Compound & Symmetry & Theory & Average on-site force constant of Ca [N/m] & Average on-site force constant of As [N/m] & Average on-site force constant of P [N/m] \\
\hline
Ca3As2P & P-62m & r2SCAN+rVV10 & 85 & 101 & 117 \\